TlCuNiO2 (Pnma) by PBE+U (remark: another spin order may be lower) → total spin moment 2.0 μB per formula unit
Cd2WMoO8 (I-4) by r²SCAN → total spin moment 0.00 μB per formula unit
Ba4Pd5Si3 (R3) by r²SCAN → total spin moment 0.00 μB per formula unit
Ti4Pb2C3 (R-3m) by r²SCAN (remark: the magnetic order is undecided) → total spin moment 0.46 μB per formula unit
CoNi4Cu11 (P4/mmm) by r²SCAN (remark: the magnetic order is undecided) → total spin moment 0.00 μB per formula unit
niter (KNO3) by r²SCAN → total spin moment 0.00 μB per formula unit
USbS (I4/mmm) by GGA-PBEsol (remark: other calculations of this phase find no net moment) → total spin moment 2.56 μB per formula unit
TiWSi (P-62m) by r²SCAN → total spin moment 0.00 μB per formula unit